First-principles data

| formula | space group | case | method | remark | result |
|---|---|---|---|---|---|
| PbPt(SO4)2 | C2/m | - | r2SCAN | - | shortest S–O distance 1.45 Å; shortest Pt–O distance 2.02 Å; shortest Pb–O distance 2.57 Å |
| RhPt2Zn | Cmmm | neutral vacancy on the platinum sublattice (V(Pt)), simulation box of 32 atoms | PBEsol | - | electronic density of states near the Fermi level (within about 0.4 eV) 0.791 states/eV per atom |
| Pb2CdSnSe4 | R3m | - | revTPSS | doubtful: it includes the strain energy of another functional's geometry | formation energy per atom -0.53 eV atom⁻¹ |
| DySBr(013) surface | Pmmn | Br-terminated, with Dy, Br, 2 S, Dy and Br beneath, from the bulk band edges | r²SCAN+rVV10 | 4f levels left out | surface electron affinity (EA) 3.80 eV |
| CaZrIr4 | F-43m | - | r2SCAN | - | CIELAB lightness 87; CIE a* 0.00; b* value -2; chroma in the CIE L*a*b* colour space 2 |
| Ra2HgSb2 | Ibam | - | r²SCAN+rVV10 | - | formation energy relative to the convex hull 0.0 meV/atom; atomization energy per atom 2.86 eV atom⁻¹; density 7.39 g/cm3; formation energy E_f calculated with spin–orbit coupling (SOC) -0.934 eV atom⁻¹ |
| disodium hexafluorozirconate | P-31m | neutral zirconium interstitial (Zr(i)), simulation box of 27 atoms | GAM | - | net spin magnetisation per cell 2 μ_B; maximum local spin moment 0.819 μ_B |
| CaPt2Si | P6222 | - | r2SCAN | - | theoretical bandgap energy 0.00 eV |
| Ru2Cu4Si | Cmc21 | - | r2SCAN | - | magnetic moment per atom 0.00 μ_B/atom |
| SrZrN2 | R-3m | - | r2SCAN | - | density 5.89 g/cm3; energy relative to competing phases -85 meV/atom; atomization energy per atom 5.83 eV atom⁻¹ |
| magnesium oxalate | P21/c | - | r2SCAN | - | formation energy relative to the convex hull 95 meV/atom; atomization energy per atom 5.82 eV atom⁻¹; density 2.64 g/cm3 |
| Al4SnSe7 | Pc | Se on Sn's site | r²SCAN+rVV10 with HSE06 band edges | - | transition level ε(-/2-) measured from the VBM 1.45 eV; transition level ε(-/2-) measured down from the CBM 1.76 eV; transition level ε(2-/4-) measured from the VBM 2.50 eV; transition level ε(2-/4-) measured down from the CBM 0.71 eV |